Computed values

Q: What does r²SCAN give for Ag4In in Fdd2?
A: The energy above the convex hull is 17 meV/atom, the atomisation energy per atom is 2.80 eV/atom, the density of states at the Fermi energy is 0.25 per eV per atom, the γ_bare is 2.90 mJ/(mol K²) and the crystal density is 9.95 g/cm^3.

Task: estimate the r²SCAN result for orthorhombic O3PdYb in Cmcm.
Answer: energy above the convex hull 112 meV/atom, atomisation energy per atom 4.83 eV/atom, density of states at the Fermi energy 0.71 per eV per atom, γ_bare 8.40 mJ/(mol K²), crystal density 9.63 g/cm^3 and formation energy per atom including spin-orbit coupling -1.930 eV/atom

Q: What does r²SCAN give for trigonal Hf10Si7 in P-31m?
A: The energy above the convex hull is 82 meV/atom, the atomisation energy per atom is 6.43 eV/atom, the density of states at the Fermi energy is 0.41 per eV per atom, the γ_bare is 16.3 mJ/(mol K²), the crystal density is 10.71 g/cm^3 and the formation energy per atom including spin-orbit coupling is -0.764 eV/atom.

Task: estimate the r²SCAN result for tetragonal Ba2CoCuN in P4/mmm.
Answer: energy above the convex hull 83 meV/atom, atomisation energy per atom 3.77 eV/atom, density of states at the Fermi energy 0.46 per eV per atom, γ_bare 5.45 mJ/(mol K²) and crystal density 5.86 g/cm^3

Task: estimate the r²SCAN result for hexagonal Ta2Zr in P6_3/mmc.
Answer: energy above the convex hull 62 meV/atom, atomisation energy per atom 7.15 eV/atom, density of states at the Fermi energy 1.54 per eV per atom, γ_bare 10.86 mJ/(mol K²), crystal density 12.51 g/cm^3 and formation energy per atom including spin-orbit coupling 0.050 eV/atom

Task: estimate the r²SCAN result for CaBiUO2 in I4mm.
Answer: energy above the convex hull 4 meV/atom, atomisation energy per atom 5.69 eV/atom, density of states at the Fermi energy 0.22 per eV per atom, γ_bare 2.60 mJ/(mol K²), crystal density 8.33 g/cm^3 and formation energy per atom including spin-orbit coupling -2.605 eV/atom

Task: estimate the r²SCAN result for tetragonal Ga2LaPd2 in P4/nmm.
Answer: energy above the convex hull 0.0 meV/atom, atomisation energy per atom 4.43 eV/atom, density of states at the Fermi energy 0.65 per eV per atom, γ_bare 7.60 mJ/(mol K²) and crystal density 8.32 g/cm^3

Task: estimate the r²SCAN result for trigonal LiP2PaPt2 in P-3m1.
Answer: energy above the convex hull 29 meV/atom, atomisation energy per atom 5.37 eV/atom, density of states at the Fermi energy 0.33 per eV per atom, γ_bare 4.68 mJ/(mol K²), crystal density 11.24 g/cm^3 and formation energy per atom including spin-orbit coupling -1.014 eV/atom

Q: What does r²SCAN give for LiLaPdGe2 in I-4m2?
A: The energy above the convex hull is 0.0 meV/atom, the atomisation energy per atom is 4.30 eV/atom, the density of states at the Fermi energy is 0.40 per eV per atom, the γ_bare is 4.75 mJ/(mol K²) and the crystal density is 6.82 g/cm^3.

Q: What does r²SCAN give for orthorhombic CsEu2LiO4 in Cmcm?
A: The energy above the convex hull is 0.0 meV/atom, the atomisation energy per atom is 4.84 eV/atom, the density of states at the Fermi energy is 0.08 per eV per atom, the γ_bare is 1.52 mJ/(mol K²) and the crystal density is 6.58 g/cm^3.

Q: What does r²SCAN give for rhombohedral FeNi3 in R-3m?
A: The energy above the convex hull is 122 meV/atom, the atomisation energy per atom is 4.66 eV/atom, the density of states at the Fermi energy is 0.86 per eV per atom, the γ_bare is 8.08 mJ/(mol K²) and the crystal density is 8.88 g/cm^3.

Q: What does r2SCAN+rVV10 give for tetragonal lanthanum diselenide (LaSe2) in P4/nmm?
A: The energy above the convex hull is 35 meV/atom, the atomisation energy per atom is 5.22 eV/atom, the density of states at the Fermi energy is 0.15 per eV per atom, the γ_bare is 1.08 mJ/(mol K²) and the crystal density is 6.43 g/cm^3.